First-principles data

When Ba3BeN2O (space group No. 123) is calculated with SevenNet-0 (machine-learned potential), the volume of the conventional unit cell (7 atoms) is 149.9 Å³.
We ran MACE-MPA-0 (machine-learned potential) on YAgZnAl2 (space group I4mm) and found that its cell volume V is 195.3 Å³ and its number of atoms in the cell is 10.
We ran PBEsol on Fe3Co3NiPt (space group C2/m) and found that its cell volume V is 183.2 Å³ and its number of atoms in the cell is 16.
We ran r2SCAN on CaAg2 (space group No. 63) and found that its unit-cell volume (12 atoms) is 273.4 Å³.
We ran r2SCAN+U on MgMnSiO4 (space group Pnma) and found that its unit cell volume (28 atoms) is 309.7 Å³.
We ran r2SCAN on CaCu3Al2 (space group Cmmm) and found that its cell volume (12 atoms) is 192.6 Å³.
We ran PET-MAD-S 1.6 (machine-learned potential) on La4PTe3 (space group No. 65) and found that its unit-cell volume is 519.3 Å³ and its number of formula units Z is 2.
We ran PET-OMAD-S (machine-learned potential) on CaAg2GeS4 (space group No. 23) and found that its conventional cell volume is 335.4 Å³ and its number of formula units Z is 2.